Computed values

r²SCAN+rVV10 shifted to the HSE06 gap gives RbSmHgTe3 (Cmcm) (remark: 4f levels left out) a computed absorption onset relative to the band gap of 0.22 eV, a photon energy at which the direct absorption coefficient reaches 10 μm⁻¹ of 2.59 eV, a 589 nm absorption coefficient due to k-conserving transitions of 4.4 per μm and an ideal solar cell efficiency for a 0.5 μm thick absorber with direct absorption only of 24.3 %.
r²SCAN shifted to the HSE06 gap predicts that K2RhCl2F4 (I4/mmm) has a computed absorption onset relative to the band gap of 0.33 eV, a photon energy at which the direct absorption coefficient reaches 10 μm⁻¹ of 5.11 eV, a 589 nm absorption coefficient due to k-conserving transitions of 0.44 per μm and an ideal solar cell efficiency for a 0.5 μm thick absorber with direct absorption only of 6.1 %.
r²SCAN+rVV10 shifted to the HSE06 gap gives LiBaBi (P63/mmc) a computed absorption onset relative to the band gap of 0.11 eV, a photon energy at which the direct absorption coefficient reaches 10 μm⁻¹ of 1.90 eV, a 589 nm absorption coefficient due to k-conserving transitions of 21 per μm and an ideal solar cell efficiency for a 0.5 μm thick absorber with direct absorption only of 28.7 %.
r²SCAN+rVV10 shifted to the HSE06 gap gives CNS2F5 (P-1) a computed absorption onset relative to the band gap of 0.07 eV, a photon energy at which the direct absorption coefficient reaches 10 μm⁻¹ of 4.65 eV, a 589 nm absorption coefficient due to k-conserving transitions of 0.00 per μm and an ideal solar cell efficiency for a 0.5 μm thick absorber with direct absorption only of 0.0 %.
r²SCAN shifted to the HSE06 gap predicts that CsTe2O6 (R-3m) has a computed absorption onset relative to the band gap of 0.02 eV, a photon energy at which the direct absorption coefficient reaches 10 μm⁻¹ of 1.94 eV, a 589 nm absorption coefficient due to k-conserving transitions of 11 per μm and an ideal solar cell efficiency for a 0.5 μm thick absorber with direct absorption only of 30.7 %.
r²SCAN+rVV10 shifted to the HSE06 gap gives HgBeTe2 (Pna21) a computed absorption onset relative to the band gap of 0.14 eV, a photon energy at which the direct absorption coefficient reaches 10 μm⁻¹ of 2.68 eV, a 589 nm absorption coefficient due to k-conserving transitions of 1.5 per μm and an ideal solar cell efficiency for a 0.5 μm thick absorber with direct absorption only of 20.3 %.
r²SCAN shifted to the HSE06 gap+SOC predicts that Pa2O4S (R-3m) has a computed absorption onset relative to the band gap of 0.09 eV, a photon energy at which the direct absorption coefficient reaches 10 μm⁻¹ of 2.53 eV, a 589 nm absorption coefficient due to k-conserving transitions of 0.00 per μm and an ideal solar cell efficiency for a 0.5 μm thick absorber with direct absorption only of 17.6 %.
r²SCAN+U+rVV10 shifted to the HSE06 gap predicts that Cu3NiCl8 (C2/m) has a computed absorption onset relative to the band gap of 0.36 eV, a photon energy at which the direct absorption coefficient reaches 10 μm⁻¹ of 3.10 eV, a 589 nm absorption coefficient due to k-conserving transitions of 0.00 per μm and an ideal solar cell efficiency for a 0.5 μm thick absorber with direct absorption only of 9.7 %.
r²SCAN shifted to the HSE06 gap predicts that RaMoN3 (C2/m) has a computed absorption onset relative to the band gap of 0.12 eV, a photon energy at which the direct absorption coefficient reaches 10 μm⁻¹ of 1.80 eV and an ideal solar cell efficiency for a 0.5 μm thick absorber with direct absorption only of 29.5 %.
r²SCAN shifted to the HSE06 gap+SOC gives AgBiBr4 (P2/m) a computed absorption onset relative to the band gap of 0.07 eV, a photon energy at which the direct absorption coefficient reaches 10 μm⁻¹ of 3.02 eV, a 589 nm absorption coefficient due to k-conserving transitions of 1.7 per μm and an ideal solar cell efficiency for a 0.5 μm thick absorber with direct absorption only of 21.8 %.
r²SCAN shifted to the HSE06 gap predicts that MgScON (P4/mmm) has a computed absorption onset relative to the band gap of 0.00 eV, a photon energy at which the direct absorption coefficient reaches 10 μm⁻¹ of 2.28 eV, a 589 nm absorption coefficient due to k-conserving transitions of 5.2 per μm and an ideal solar cell efficiency for a 0.5 μm thick absorber with direct absorption only of 22.4 %.
r²SCAN+rVV10 shifted to the HSE06 gap predicts that La3PSe6 (Cmc21) has a computed absorption onset relative to the band gap of 0.17 eV, a photon energy at which the direct absorption coefficient reaches 10 μm⁻¹ of 2.60 eV, a 589 nm absorption coefficient due to k-conserving transitions of 0.00 per μm and an ideal solar cell efficiency for a 0.5 μm thick absorber with direct absorption only of 13.8 %.
r²SCAN shifted to the HSE06 gap predicts that Li3RhNp2Se6 (C2/m) has a computed absorption onset relative to the band gap of 0.29 eV, a photon energy at which the direct absorption coefficient reaches 10 μm⁻¹ of 1.45 eV, a 589 nm absorption coefficient due to k-conserving transitions of 21 per μm and an ideal solar cell efficiency for a 0.5 μm thick absorber with direct absorption only of 23.7 %.
r²SCAN shifted to the HSE06 gap gives Sr3As4S9 (Pna21) a computed absorption onset relative to the band gap of 0.37 eV, a photon energy at which the direct absorption coefficient reaches 10 μm⁻¹ of 2.59 eV, a 589 nm absorption coefficient due to k-conserving transitions of 0.00 per μm and an ideal solar cell efficiency for a 0.5 μm thick absorber with direct absorption only of 10.7 %.
r²SCAN shifted to the HSE06 gap gives Ca2CePuN4 (P2/m) a computed absorption onset relative to the band gap of 0.05 eV, a photon energy at which the direct absorption coefficient reaches 10 μm⁻¹ of 1.76 eV, a 589 nm absorption coefficient due to k-conserving transitions of 19 per μm and an ideal solar cell efficiency for a 0.5 μm thick absorber with direct absorption only of 31.3 %.
r²SCAN+U shifted to the HSE06 gap predicts that RhMoO4 (I41md) has a computed absorption onset relative to the band gap of 0.25 eV, a photon energy at which the direct absorption coefficient reaches 10 μm⁻¹ of 1.78 eV, a 589 nm absorption coefficient due to k-conserving transitions of 30 per μm and an ideal solar cell efficiency for a 0.5 μm thick absorber with direct absorption only of 24.3 %.